Calculated properties

Zn2CdSe2S (Cc) by DFT (PBEsol) → bulk elastic modulus 64 GPa
InNiLi2 (F-43m), in the Li2PtIn lattice by PET-OMat-S (machine-learned potential) → bulk elastic modulus 37 GPa
CoTa4B (P4/mcc) by r2SCAN meta-GGA → bulk elastic modulus 247 GPa
PbOsNbLi (F-43m) by DFT-LDA → bulk elastic modulus 178 GPa
InLu2F7 (Cmmm) by SevenNet-0 (machine-learned potential) → bulk elastic modulus 74 GPa
SmAsS (Pnma) by r2SCAN meta-GGA → bulk elastic modulus 86 GPa
Ta2Ti2O9 (Pmmn) by r2SCAN meta-GGA → bulk elastic modulus 125 GPa
Y2ScZrO5N (P21) by r2SCAN meta-GGA → bulk elastic modulus 183 GPa
C4H8Br2CdO4Pb2 (P-1) by r2SCAN+rVV10 → bulk elastic modulus 20 GPa
ZrFe4Rh (F-43m) by r2SCAN meta-GGA → bulk elastic modulus 173 GPa
Ca4Ag4Bi3Sb (I4mm) by PET-OMAD-S (machine-learned potential) → bulk elastic modulus 45 GPa
Al3ZnGeN5 (P1) by r2SCAN meta-GGA → bulk elastic modulus 201 GPa
YSc6Zr (P-6m2) by r2SCAN meta-GGA → bulk elastic modulus 58 GPa
In2Pd4Sr3 (C2/m) by r2SCAN meta-GGA → bulk elastic modulus 58 GPa
Ta3LaO6 (P63/mcm) by r2SCAN meta-GGA → bulk elastic modulus 173 GPa
PtFe4Nb (F-43m) by r2SCAN meta-GGA → bulk elastic modulus 201 GPa
RhPdF6 (R-3) by r2SCAN meta-GGA → bulk elastic modulus 55 GPa
PdTaS2 (R-3m) by DFT (PBEsol) → bulk elastic modulus 127 GPa
Ti2SiSb3 (P-4m2) by r2SCAN meta-GGA → bulk elastic modulus 102 GPa
BiCsO2 (C2/c) by r2SCAN meta-GGA → bulk elastic modulus 23 GPa
CoZr2As (P21/m) by r2SCAN meta-GGA → bulk elastic modulus 137 GPa
FeP2TeO8 (P-1) by r2SCAN+U → bulk elastic modulus 19 GPa
AlMg4Ca5 (P4/mmm) by r2SCAN meta-GGA → bulk elastic modulus 29 GPa
Zn2BiSbO6 (R-3) by DFT (PBEsol) → bulk elastic modulus 140 GPa